Computed values

formula	symmetry	functional	remark	result
Nb2O2F3	C2/c	PBEsol	-	volume of the conventional unit cell (28 atoms) 358.4 Å³
CdCl6Rb2Sn	R-3, no. 148	PET-OMAD-S (machine-learned potential)	-	volume of the conventional unit cell (hexagonal axes) 888.0 Å³; number of formula units Z 3; volume per atom 29.60 Å³
NiCu6	P-1	GFN1-xTB (tight binding)	-	volume of the conventional unit cell 95.87 Å³; number of atoms in the cell 7
HfO8Si3	Immm, no. 71	PBEsol	-	volume of the conventional unit cell (24 atoms) 216.9 Å³
AgLa10Pb6Zn	P-31m, no. 162	r²SCAN+SOC	-	volume of the conventional unit cell 582.2 Å³; number of formula units Z 1
B3N8V3	Pm, no. 6	PBE	-	volume of the conventional unit cell (Z = 1) 137.7 Å³
YCuOSe	P4/nmm	SevenNet-0 (machine-learned potential)	-	volume of the conventional unit cell 133.1 Å³; number of formula units Z 2
F3I3Ti2	Amm2, no. 38	r²SCAN+D3(BJ)	-	volume of the conventional unit cell 439.3 Å³; number of atoms in the cell 16
tetragonal BiOBr	P4/nmm	SevenNet-0+D3(BJ) (machine-learned potential)	-	volume of the conventional unit cell 124.1 Å³; number of atoms in the cell 6
β-zirconium nitride iodide	-	r²SCAN+rVV10	-	volume of the conventional unit cell (hexagonal axes) 378.9 Å³; number of formula units Z 6
C34H44	P-1, no. 2	r²SCAN+D3(BJ)	doubtful: the cell isn't fully relaxed	volume of the conventional unit cell (78 atoms) 633.9 Å³
K3N3Os	Cmcm, no. 63	r2SCAN	-	volume of the conventional unit cell 607.0 Å³; number of atoms in the cell 28; volume per atom 21.68 Å³